crystal	space group	system	theory	remark	result
K<sub>2</sub>Na(NH<sub>2</sub>)<sub>3</sub>	P4<sub>2</sub>/m	-	r2SCAN	-	electron effective mass m* 0.49 m₀
amorphous Hf–O (33.3 at.% Hf and 66.7 at.% O)	-	substitutional P on the O site, averaged across sites, E<sub>F</sub> - E<sub>VBM</sub> = 0 eV, reservoirs: black phosphorus and O<sub>2</sub> molecules	r2SCAN	the same calculation in HSE06 failed its lab check; a learned potential made the glass	ΔE<sub>f</sub> (charge state +1) 4.04 eV; ΔE<sub>f</sub> (charge state 0) 7.26 eV; ΔE<sub>f</sub> (charge state -1) 9.46 eV
NiAsO<sub>2</sub>	P2/c	-	r2SCAN	-	magnetic moment 0.0 μB/atom
TaS<sub>2</sub>	-	substitutional As on the S site in a sheet, doped with 4.17% arsenic	r2SCAN	doubtful: the cells may differ in a second way, such as a distortion that only some of them made, so their differences needn't come from the stated change	density of states N(E) averaged over approximately E<sub>F</sub> ± 0.4 eV 0.555 states/eV per atom
C<sub>4</sub>H<sub>3</sub>BrN<sub>2</sub>	P2<sub>1</sub>/c	-	r2SCAN+rVV10	-	m<sub>n</sub>* at 15° to the bc-plane normal 2.3 m₀; conduction-band effective mass at 15° from the c axis 4.7 m₀; effective electron mass in the b direction 38 m₀
Co<sub>2</sub>CuGa<sub>3</sub>	P4/mmm	-	r2SCAN	-	formation energy per atom -0.1 eV atom⁻¹
vacancy-ordered double perovskite Rb₂TiI₆	-	-	r2SCAN+rVV10 shifted to the HSE06 gap	-	absorption coefficient at 589 nm from direct transitions 8.9 per μm; ideal solar cell efficiency for a 0.5 μm thick absorber with direct absorption only 24.4 %
Cs<sub>7</sub>SbTe<sub>2</sub>	P2<sub>1</sub>/m	-	r2SCAN with spin-orbit coupling	-	Rashba contribution to the spin texture at the conduction band edge (r2SCAN) 0.00 %; r2SCAN VBM valley splitting 0.000 meV
HfFe	Pm-3m	-	r2SCAN with spin–orbit coupling	-	m<sub>L</sub>(Fe) with spins along the c direction 0.003 μ_B; orbital magnetic moment of iron with spins along the a axis 0.003 μ_B
Pb2CdSnS4	R3m	-	r2SCAN	-	calculated band-gap energy 0.7 eV
cubic CuI (100)/InGaAs<sub>2</sub> (001) [zincblende (100)] stack, lattice match 4	-	-	r2SCAN+rVV10	-	minimum distance across the interface 2.30 Å
Mn<sub>2</sub>FeGe	P4/mmm	-	MACE-MPA-0 (machine-learned potential)	-	G<sub>Hill</sub> 66.34 GPa; E<sub>VRH</sub> 168.2 GPa; elastic constant C<sub>11</sub> 160.5 GPa; elastic constant C<sub>12</sub> 78.62 GPa; elastic constant C<sub>13</sub> 109.7 GPa; elastic constant C<sub>33</sub> 190.4 GPa
FrRb2Ga9	I-4m2	-	r2SCAN shifted to the HSE06 gap	-	ordinary index n<sub>o</sub> at 589 nm (E ⊥ c) 4.17; index of refraction along c at a wavelength of 589 nm 5.49
Pd<sub>5</sub>SnSi	P4/mmm	-	r2SCAN	-	C<sub>abs</sub>/V of a small sphere in water (400–700 nm) 17 μm²/μm³; C<sub>abs</sub>/V of a small sphere in water (700–1350 nm) 3.6 μm²/μm³
Sr<sub>2</sub>Rh<sub>5</sub>Cu<sub>12</sub>	R-3m	-	r2SCAN	-	cell volume per atom 15 Å³/atom
YNi2Ge2	I4/mmm	-	r2SCAN	-	phonon energy ħω below which 50% of the resistivity ρ(77 K) arises 9.7 meV
MnPd<sub>10</sub>	C2/m	-	PET-OMat-S (machine-learned potential)	-	bulk modulus 134 GPa
CsCrP<sub>2</sub>O<sub>7</sub>	P2<sub>1</sub>/c	(001) face, top layer O, then O and Cs, from the bulk band edges	r2SCAN+U	-	surface electron affinity (EA) 3.5 eV
CsMnH<sub>3</sub>	P6<sub>3</sub>/mmc	-	r2SCAN	-	electron effective mass m* 1.00 m₀
Na<sub>2</sub>In<sub>2</sub>B<sub>2</sub>P<sub>4</sub>O<sub>16</sub>(OH)<sub>2</sub>	P2<sub>1</sub>/c	-	r2SCAN	-	band gap pressure coefficient 52.0 meV/GPa; calculated band-gap deformation potential dE_g/d ln V -3.47 eV; calculated direct-gap volume deformation potential a<sub>V</sub> -3.45 eV; bulk modulus B 66.8 GPa
LuBiO<sub>2</sub>	R-3m	-	r2SCAN	-	calculated band-gap energy 0.0 eV
SrYbAl<sub>3</sub>O<sub>7</sub>	Cmm2	-	r2SCAN	-	magnetic moment 0.1 μB/atom
NaTlB2Br8	R-3	-	r2SCAN+rVV10	-	hull distance 5 meV atom⁻¹; E<sub>coh</sub> per atom 3.16 eV atom⁻¹; density 4.50 g/cm^3; energy of formation including the spin-orbit interaction -0.815 eV atom⁻¹
NiZnGe	Pmmm	-	LDA	-	density of states N(E) averaged over approximately E<sub>F</sub> ± 0.2 eV 0.446 states/eV per atom; Fermi velocity averaged over the Fermi surface 6.862 10⁵ m/s